DFT results

r²SCAN run on orthorhombic Al4AgIrSr2 (space group Amm2, orthorhombic) finished: shear modulus μ = 34.4 GPa, modulus of elasticity = 85.3 GPa, Poisson coefficient = 0.24, volumetric mass density = 5.28 g/cm3, modulus of hydrostatic compression = 52.7 GPa, universal elastic anisotropy index = 0.81